PbCo₂La₂Ge₃Si₂ (space group Ima2, #46) / r2SCAN meta-GGA / computed band gap: 0.00 eV
SnIn₂I₂Cl₂ (space group Immm, #71) / HSE06 hybrid DFT / computed band gap: 1.87 eV
TiGaSbO₆ (space group P4₂nm, #102) / HSE06 hybrid DFT / computed band gap: 3.43 eV
Cu₂YAs₂ (space group P3̄m1, #164) / HSE06 hybrid DFT / computed band gap: 0.00 eV
BeCd₂O₃ (space group Cmcm, #63) / G0W0 with spin-orbit coupling / computed band gap: 2.01 eV
MgAgCsBr₄ (space group P2₁/m, #11) / HSE06 hybrid DFT / computed band gap: 3.97 eV
Pt₃ReO₆ (space group Cmmm, #65), in the unit cell of MnPt₃O₆ / HSE06 hybrid DFT / computed band gap: 0.00 eV
CrAuTe₄ (space group P2/m, #10) / HSE06 hybrid DFT / computed band gap: 0.00 eV
NiIr₃ (space group Pmmm, #47) / DFT (PBEsol) / computed band gap: 0.00 eV
PaRhBa₂O₆ (space group Fm3̄m, #225) / HSE06 hybrid DFT / computed band gap: 3.80 eV
Be₃ZnSe₄ (space group I4̄2m, #121) / HSE06 hybrid DFT / computed band gap: 3.54 eV
Ni2Pd (space group P2/m) / r2SCAN meta-GGA / computed band gap: 0.00 eV
Hg₀.₂₆₇Pb₀.₇₃₃Te (space group Fm3̄m, #225), random-alloy phase / HSE06 hybrid DFT / computed band gap: 0.71 eV
IrTiGeSi (space group P4mm, #99), in the unit cell of RuIrGeSi / HSE06 hybrid DFT / computed band gap: 0.00 eV
Na2PdPtO4 (space group P2/m) / HSE06 hybrid DFT / computed band gap: 2.76 eV
TaW₃ (space group Pm3̄n, #223) / HSEsol / computed band gap: 0.00 eV